Computed values

Formula & Symmetry & System & Theory & Remark & Result & experiment \\
\hline
Ca3B2S6 & C2/c, No. 15 & holes & r2SCAN+SOC & - & 600 K Seebeck coefficient when doped to 1e+18 carriers per cubic centimeter 702 μV/K; 600 K Seebeck coefficient when doped to 1e+19 carriers per cubic centimeter 503 μV/K; 600 K Seebeck coefficient when doped to 1e+20 carriers per cubic centimeter 304 μV/K; 600 K Seebeck coefficient when doped to 1e+21 carriers per cubic centimeter 109 μV/K & - \\
La5PdIn2 & Pbam, No. 55 & - & r2SCAN & - & unscreened Drude plasma frequency ħω_p 1.91 eV; lowest unscreened intraband plasma energy over electric-field directions 1.81 eV; lowest plasmon frequency 11.28 eV; −Re(ε)/Im(ε) at a wavelength of 633 nm 0.23; solar absorptance of an opaque sample 41 %; luminous transmittance T_lum for a 10 nm thin film 28 % & - \\
ScRhCuZn & F-43m, No. 216 & - & optB88-vdW & - & ΔHf -0.51 eV per atom & - \\
hexagonal InGaO3 & - & Mg replacing Ga (Mg_Ga), in the growth environment that most promotes this defect & r2SCAN with HSE06 band edges & - & E_form (EF at midgap) 1.44 eV & - \\
K2HfH6 & P-62m, No. 189 & Co replacing Hf (Co_Hf), atomic chemical potentials pinned by the products of host decomposition & r2SCAN with HSE06 band edges & further charges may be stable & defect formation energy at the valence band maximum (q = +3) -0.25 eV; defect formation energy at the valence band maximum (q = +2) 0.30 eV; defect formation energy at the valence band maximum (q = +1) 1.18 eV; defect formation energy at the valence band maximum (q = 0) 4.03 eV; defect formation energy at the valence band maximum (q = -1) 7.01 eV; defect formation energy at the valence band maximum (q = -2) 11.74 eV & - \\
Sn2Ge3C & Imm2, No. 44 & (100)-oriented surface, slab thickness = 3.9 Å & HSE06 & - & computed direct gap Eg,dir 1.206 eV & - \\
Hf2NbC2 & C2/c, No. 15 & (131)-oriented surface & r2SCAN & - & surface formation energy 2.07 J/m^2 & - \\
Sr6PtSb2 & P-62m, No. 189 & - & r2SCAN+rVV10 & - & density of electronic states at εF 0.36 per eV per atom & - \\
LaCoF7 & P21/c, No. 14 & - & r2SCAN+U & - & energy above the convex hull 0.0 meV per atom; mass density 4.28 g/cm³ & - \\
Pt2CuAg & R-3m & (10-14) surface & r2SCAN+rVV10 & - & surface formation energy 1.83 J/m^2 & - \\
C4H3BrClN3 & P21/c, No. 14 & - & r2SCAN+rVV10 & - & principal EFG component Vzz at the Br site 78.4 ×10²¹ V/m²; η of the EFG at Br 0.07; absolute value of the nuclear quadrupole coupling constant of bromine 585 MHz; position of the highest-frequency peak in the bromine NQR spectrum 293 MHz; principal EFG component Vzz at the Cl site 34.1 ×10²¹ V/m²; η of the EFG at Cl 0.21 & - \\
InGeSe & R-3m, No. 166 & - & HSE06 with spin-orbit coupling where it matters, over all directions & - & average electron effective mass 0.08 mₑ & - \\
TaNb2Pt3 & P4/mmm & - & PBEsol & - & density of electronic states g(E) within roughly 0.2 eV on either side of the Fermi level 0.605 states/eV per atom; Voigt–Reuss–Hill shear modulus 127.5 GPa; modulus of elasticity (Hill average) 329.1 GPa; elastic stiffness coefficient c11 480.5 GPa; elastic stiffness coefficient c12 105.6 GPa; elastic stiffness coefficient c13 185.5 GPa & - \\
Co5MnSe8 & F-43m, No. 216 & at T = 600 K & r2SCAN & - & median free path ℓ of the phonons that carry heat 43 nm; median velocity of the phonons responsible for heat conduction 2.5 km s⁻¹; κ-weighted median phonon relaxation time 17 ps & - \\
FeTa3S6 & P6322, No. 182 & - & rev-vdW-DF2 & - & computed band-gap energy 0.00 eV & band gap = 0 eV (metallic, no gap) \\
Mg2SnSiP4 & I-4, No. 82 & holes & r2SCAN+SOC & - & 300 K Seebeck coefficient when doped to 1e+18 carriers per cubic centimeter 600 μV/K; 300 K Seebeck coefficient when doped to 1e+19 carriers per cubic centimeter 405 μV/K; 300 K Seebeck coefficient when doped to 1e+20 carriers per cubic centimeter 226 μV/K; 300 K Seebeck coefficient when doped to 1e+21 carriers per cubic centimeter 96 μV/K & - \\